Calculated properties

In2Al2PAs3 (space group Cm) by Hartree-Fock -> volume of the unit cell (16 atoms) 411.4 Å³
Cu4MgGa2Al2O4(AsO4)4 (space group P1) by r²SCAN+U -> volume of the unit cell 446.8 Å³, number of formula units Z 1